Calculated properties

We ran DFT (r2SCAN) on CaAg2HfO4 (space group P2/c, monoclinic) and found that its total spin moment per formula unit is 0.00 μB.

When Zr2IrAl3 (space group P63/mmc, hexagonal) is calculated with DFT-PBEsol, the net moment per formula unit is 0.00 μB.

When TmRh4B4 (space group P42/nmc) is calculated with DFT-PBE (remark: 4f moments left out), the total spin moment per formula unit is 0.00 μB.

When iron tetranitride (space group P-1, triclinic) is calculated with vdW-DF, the net magnetic moment is 0.07 μB per formula unit.

When BaMn2O4 (space group P21/m, monoclinic) is calculated with r²SCAN+U, the total magnetic moment is 0.00 μB per formula unit.

When iron palladium (space group Pm-3m, cubic) is calculated with DFT (r2SCAN) (remark: not the ground state), the net moment is 3.55 μB/formula unit.

We ran OFR2 on VAu3 (space group Pm-3m, cubic) (remark: other calculations of this phase find no net moment) and found that its net magnetic moment is 3.43 μB per formula unit.

We ran DFT (r2SCAN) on MnPd2Li (space group Fm-3m, cubic) and found that its net magnetic moment is 4.63 μB per formula unit.